First-principles data

SnSr2F8 in C2/m / SevenNet-0 (machine-learned potential) / unit cell volume (22 atoms) 362.6 Å³ / volume per atom 16.48 Å³
Pb3S2Br2 in C2/m / DFT-PBEsol / unit cell volume (14 atoms) 445.2 Å³
tetragonal ZrOS in P4/nmm / PET-OMat-S (machine-learned potential) / unit cell volume 83.66 Å³ / number of formula units Z 2
zinc-blende MgTe / r2SCAN+rVV10 / unit cell volume 267.3 Å³ / number of atoms in the cell 8
Au4YP2F in Pm / r2SCAN+rVV10 / unit cell volume (72 atoms) 1293 Å³
Zr16ScSi7 in I422 / DFT-r2SCAN / unit cell volume 954.7 Å³ / number of atoms in the cell 48
Tl3AsSe2S in Cm / DFT-PBEsol / unit cell volume 376.0 Å³ / number of formula units Z 2
VFeCaO5 in P-1 / DFT-r2SCAN / unit cell volume (Z = 2) 194.6 Å³